Simulation summary

Compound, Space group, System, Theory, Initial-state shift [eV]
La2Ni2In, P4/mbm, "La 3d core level, reference: fcc lanthanum, in space group 225", DFT (r2SCAN), -0.74
AuRu2O3F6, Cm, "Au 4f core level, reference: gold, in space group 225", DFT (r2SCAN), -0.92